Task: estimate the DFT-r2SCAN result for La₂PtGe (lanthanum platinum germanide) in #38.
Answer: heat of formation -1.10 eV per atom